Simulation summary

Mn1 Na2 O3 (C2/m) was studied in Meep, on r2SCAN+U with the gap of HSE06, where its wire-grid extinction ratio (ER) at λ = 365 nm equals 0.3 dB and its wire-grid polarizer transmittance at 365 nm equals 96 %.
Within Meep, on r2SCAN, Au12 Re3 Ta8 W1 (P4mm) is found to have a wire-grid extinction ratio (ER) at λ = 365 nm of 41.7 dB and a wire-grid polarizer transmittance at 365 nm of 63 %.